Formula, Space group, Method, Result
Pb3BeO4, P63, r2SCAN meta-GGA, cell volume V (Z = 2) 285.6 Å³
CuPSe3, P-31m, DFT (PBEsol), unit cell volume 212.9 Å³; number of formula units Z 2
CsMnCoCl6, P312, DFT (PBEsol), unit-cell volume 254.1 Å³; number of atoms in the cell 9; volume per atom 28.23 Å³
AgScO2, P4/mmm, PBE+D3(BJ), cell volume V (Z = 1) 56.00 Å³